First-principles data

Task: estimate the r2SCAN+rVV10 result for N$_{33}$Si$_{67}$ glass (ρ = 2.327 g/cm³) (remark: a learned potential made the glass).
Answer: pressure -5.8 GPa

Q: What does r2SCAN+rVV10 give for Si$_{44}$H$_{30}$C$_{19}$O$_{7}$ glass (ρ = 2.209 g/cm³) (remark: a learned potential made the glass)?
A: The pressure is 0.4 GPa.

Q: What does r2SCAN+rVV10 give for C$_{17}$N$_{18}$Si$_{65}$ glass (ρ = 2.502 g/cm³) (remark: a learned potential made the glass)?
A: The pressure is -5.0 GPa.

Q: What does r2SCAN+rVV10 give for Si$_{0.9}$C$_{0.1}$ glass (ρ = 2.368 g/cm³) (remark: a learned potential made the glass)?
A: The pressure is -1.2 GPa.

Q: What does r2SCAN+rVV10 give for Si$_{0.72}$N$_{0.06}$H$_{0.22}$ glass (ρ = 1.981 g/cm³) (remark: a learned potential made the glass)?
A: The pressure is -0.1 GPa.

Q: What does r2SCAN+rVV10 give for Si$_{0.6}$H$_{0.4}$ glass (ρ = 2.170 g/cm³) (remark: a learned potential made the glass)?
A: The pressure is 7.0 GPa.

Q: What does r2SCAN+rVV10 give for Si$_{0.6}$N$_{0.19}$H$_{0.21}$ glass (ρ = 2.312 g/cm³) (remark: a learned potential made the glass)?
A: The pressure is 1.8 GPa.

Q: What does r2SCAN+rVV10 give for Si$_{0.59}$C$_{0.07}$H$_{0.34}$ glass (ρ = 2.000 g/cm³) (remark: a learned potential made the glass; the alloy has partly unmixed)?
A: The pressure is 2.0 GPa.

Q: What does r2SCAN+rVV10 give for amorphous C57Si28O10H5 at 2.458 g/cm³ (remark: a learned potential made the glass)?
A: The pressure is -0.4 GPa.